Calculated properties

Within DFT (r2SCAN), WAlGe [Fdd2] is found to have an energy above the hull (EAH) of 40 meV atom⁻¹, a cohesion energy of 5.20 eV per atom, an electronic DOS g(E_F) of 0.45 per eV per atom, a Sommerfeld constant without mass enhancement of 3.18 mJ/(mol K²), a density of 10.52 g/cm³ and a formation energy per atom including spin-orbit coupling of -0.039 eV per atom.

Within DFT (r2SCAN), ScMgIr [P-62m] is found to have an energy above the hull (EAH) of 94 meV atom⁻¹, a cohesion energy of 4.94 eV per atom, an electronic DOS g(E_F) of 0.45 per eV per atom, a Sommerfeld constant without mass enhancement of 3.15 mJ/(mol K²), a density of 7.94 g/cm³ and a formation energy per atom including spin-orbit coupling of -0.631 eV per atom.